Computed values

Ag₃Au₂Ge (Imma) by r2SCAN meta-GGA → nearest neighbours (Ag–Ge) 2.49 Å, nearest neighbours (Au–Ge) 2.69 Å, nearest neighbours (Ag–Au) 2.85 Å
LiSmEu₂O₄ (Pnma), at T = 600 K by r2SCAN meta-GGA → frequency below which heat is carried (50%) 49 cm-1, frequency below which heat is carried (90%) 149 cm-1
ZrAsSe (P4/nmm) by r2SCAN meta-GGA → quadrupole coupling size (As) 131 MHz, highest NQR line (As) 65.6 MHz, field gradient Vzz (Se) -4.72 ×10²¹ V/m², field gradient's asymmetry (Se) 0.00
Cu₃SbS₄ (P4̄3m) by r2SCAN meta-GGA → bulk modulus 77 GPa
Pt₆Ga₈Al (R3̄) by r2SCAN meta-GGA → elastic constant (C11) 211 GPa, elastic constant (C12) 111 GPa, elastic constant (C13) 122 GPa, elastic constant (C33) 263 GPa, elastic constant (C44) 51.9 GPa, elastic constant (C14) 0.4 GPa
Ti₃Zn₂O (P4₁32) by r2SCAN meta-GGA → bulk modulus 150 GPa
BaAu₂SbSe₄ (I222) by r2SCAN+rVV10 → field gradient Vzz (Ba) -4.45 ×10²¹ V/m², field gradient's asymmetry (Ba) 0.95, quadrupole coupling size (Ba) 25.4 MHz, highest NQR line (Ba) 14.5 MHz, field gradient Vzz (Sb) 1.93 ×10²¹ V/m², field gradient's asymmetry (Sb) 0.63
Cu2ZnTiS4 (I-42m) by N12 → bulk modulus 84 GPa
Mn₃CoGe₂ (P6̄m2) by r2SCAN meta-GGA → largest atomic moment 3.67 μB, magnetisation 0.00 T, size of the spin polarisation at Fermi level 0.00 %, lead of parallel spins over the best other order -46 meV per magnetic atom
rubidium tetrafluoroferrate(III) (Pbcm) by r2SCAN+U → hole mass (along c) 6.1 m_e, hole mass (along b) 12 m_e, hole mass (along a) 32 m_e
Mn₂PS₆ (P3̄1m) by r2SCAN+rVV10 → mean on site force constant (Mn) 231 N/m, mean on site force constant (P) 183 N/m, mean on site force constant (S) 150 N/m
SrYAgTe₃ (Cmcm) by r2SCAN+rVV10 shifted to the HSE06 gap → refractive index at long wavelengths 2.84, electronic permittivity 8.07, refractive index at 589 nm 3.24, birefringence at long wavelengths 0.024, birefringence at 589 nm 0.066, onset of direct absorption at 1 per μm 1.77 eV
Ta₄CoAs (P4/mcc) by r2SCAN meta-GGA → reflectance (450 nm) 55 %, reflectance (550 nm) 55 %, reflectance (633 nm) 56 %, reflectance (650 nm) 57 %
Mg2Be3(PO4)3(OH)·6H2O (P63) by r2SCAN meta-GGA → shear modulus 39.2 GPa, Young's modulus 96.9 GPa, Poisson ratio 0.23, density 2.34 g/cm³, hydrostatic bulk modulus 60.9 GPa, universal anisotropy index 0.17
Ca₂VO₄Cl (Pbcm), N_{O} center, Wyckoff 8e, fractional coordinates (0.46, 0.23, 0.62), defect formation energy minimized over allowed chemical potentials by r2SCAN with HSE06 band edges → formation energy with Fermi level in mid gap 2.14 eV
Zn₂PdNi (P4/mmm) by r2SCAN meta-GGA → lowest optical phonon at the zone centre (negative if imaginary) 114.7 cm⁻¹
In(101) on ZrO2(100) (polar orthorhombic hafnia structure) by r2SCAN+rVV10 with HSE06 band edges → electron barrier 1.33 eV
Sn₃GeSe₄ (Pm) by r2SCAN+rVV10 → lowest optical phonon at the zone centre (negative if imaginary) 34.22 cm⁻¹
Fm-3m Al(100) on F-43m BN(110) by r2SCAN+rVV10 (remark: this method failed a lab check: work of separation) → work of separation 1.27 J/m²
(112) ThNiCuSi₂ surface (I4̄m2), NSP calculation by DFT (PBEsol) → surface energy 1.87 J/m²
Zr3Ni3PdAs4 (Pm) by r2SCAN meta-GGA → shear modulus 65.0 GPa, Young's modulus 169 GPa, Poisson ratio 0.30, density 7.79 g/cm³, hydrostatic bulk modulus 139 GPa, universal anisotropy index 0.15
BaCaHg₂Al₂ (P3̄m1) by SevenNet-l3i5 (machine-learned potential) → shear modulus (Hill average) 14.30 GPa, Young's modulus (Hill average) 38.13 GPa, elastic constant C11 70.51 GPa, elastic constant C12 35.47 GPa, elastic constant C13 25.89 GPa, elastic constant C33 42.93 GPa
YScS (P3m1) by r2SCAN meta-GGA → interband ε2 (0.5 eV) 38, interband ε2 (0.75 eV) 31, interband ε2 (1 eV) 29, interband ε2 (1.25 eV) 23, interband ε2 (1.5 eV) 13, interband ε2 (2 eV) 11
LaZnGa₂ (R3̄m) by PET-OMAD-S (machine-learned potential) → volume 20.8 Å³ per atom
Rh4InSb3 (Pm) by r2SCAN meta-GGA → volume 18.6 Å³ per atom
La2Pd4GaAl (P-3m1) by r2SCAN meta-GGA → shear modulus 31.8 GPa, Young's modulus 85.5 GPa, Poisson ratio 0.34, density 8.02 g/cm³, hydrostatic bulk modulus 88.9 GPa, universal anisotropy index 0.25
LaRh₂GaSi (I4mm) by r2SCAN meta-GGA → mean Bader charge (La) 1.59 e, mean Bader charge (Rh) -0.94 e, mean Bader charge (Ga) 0.02 e, mean Bader charge (Si) 0.28 e
Co₂Pt₃Ni₂ (I4mm) by SevenNet-0 (machine-learned potential) (remark: without LO-TO splitting) → top optical phonon 238 cm⁻¹
Fe₄AlGe (Pmc2₁) by r2SCAN meta-GGA → plasma frequency 4.56 eV, rms Fermi velocity 4.70 ×10⁵ m/s, resistivity times mean free path 13.8 ×10⁻¹⁶ Ω m², lowest plasma frequency 3.98 eV, highest plasma frequency 5.23 eV, resistivity times mean free path along best axis 11.1 ×10⁻¹⁶ Ω m²
(110) Ba₂MgTeO₆ surface (Fm3̄m), 2 O termination above Ba₂MgTeO₂ by r2SCAN meta-GGA → filled surface states above valence top 0.50 eV, tensile surface stress averaged over directions 0.4 N/m
TiNbGaAl (Pmmm), +2% (100) biaxial strain by optB86b-vdW → volume 16.2 Å³ per atom
P-1 HfZrO4(110) [baddeleyite (110)] on P-1 CaGe2O5(10-1) by r2SCAN+rVV10 → work of separation 1.75 J/m², shortest distance across 1.75 Å, interface dipole -2.47 eV